ZrNi2P2 (I4/mmm) was studied in r2SCAN meta-GGA, where its mass density equals 6.97 g/cm^3, its E_compound − E_competing phases equals 101 meV/atom, its energy of cohesion equals 5.26 eV/atom and its density of states at the Fermi energy equals 0.30 per eV per atom.
Within r2SCAN meta-GGA, BaB8O6 (C2/m) is found to have a mass density of 3.19 g/cm^3, an E_compound − E_competing phases of 275 meV/atom and an energy of cohesion of 6.29 eV/atom.
Within r2SCAN meta-GGA, AuIn2 (Fmm2) is found to have a mass density of 9.35 g/cm^3, an energy of cohesion of 2.92 eV/atom and a density of states at the Fermi energy of 0.274 per eV per atom. Measurements on AuIn2 (Fm-3m) find a density of 10.3 g/cm³.
Within r2SCAN meta-GGA, BaAcAgO3 (R3m) is found to have a mass density of 6.69 g/cm^3 and an energy of cohesion of 5.27 eV/atom.
Within r2SCAN meta-GGA, ordered InGa0.5Al0.5O3 (Cm) is found to have a mass density of 5.81 g/cm^3 and an energy of cohesion of 5.08 eV/atom.
Within r2SCAN+U+rVV10, FeH2BO3(OH) (P-1) is found to have a mass density of 2.80 g/cm^3 and an E_compound − E_competing phases of 1 meV/atom.
Within r2SCAN meta-GGA, SrGa2S4 (strontium gallium sulfide) (I-4) is found to have a mass density of 3.45 g/cm^3 and an energy of cohesion of 4.08 eV/atom.
ScPd5Al2 (I4/mmm) was studied in r2SCAN meta-GGA, where its mass density equals 8.77 g/cm^3, its E_compound − E_competing phases equals -47 meV/atom, its energy of cohesion equals 4.91 eV/atom and its density of states at the Fermi energy equals 0.23 per eV per atom.